Simulation summary

* monoclinic Ca-Ir-Zn compound Ca4IrZn [C2/c]: r²SCAN shear modulus G 12.1 GPa, modulus of elasticity in tension 32.1 GPa, Poisson ratio 0.32, crystallographic density Dx 4.00 g/cm³, K 29.6 GPa, universal anisotropy index (5G_V/GR + KV/KR − 6) 2.8
* tetragonal Ca-Pd compound CaPd8 [I4/mmm]: r²SCAN shear modulus G 45.7 GPa, modulus of elasticity in tension 124 GPa, Poisson ratio 0.36, crystallographic density Dx 10.4 g/cm³, K 145 GPa, universal anisotropy index (5G_V/GR + KV/KR − 6) 1.5
* monoclinic Pd-Au-Sn compound Pd4Au3Sn2 [C2/m]: r²SCAN shear modulus G 33.1 GPa, modulus of elasticity in tension 92.5 GPa, Poisson ratio 0.40, crystallographic density Dx 13.6 g/cm³, K 148 GPa, universal anisotropy index (5G_V/GR + KV/KR − 6) 1.1
* Sr2Mg15Al2 [R-3m]: r²SCAN shear modulus G 29.6 GPa, modulus of elasticity in tension 69.8 GPa, Poisson ratio 0.18, crystallographic density Dx 2.10 g/cm³, K 36.4 GPa, universal anisotropy index (5G_V/GR + KV/KR − 6) 0.05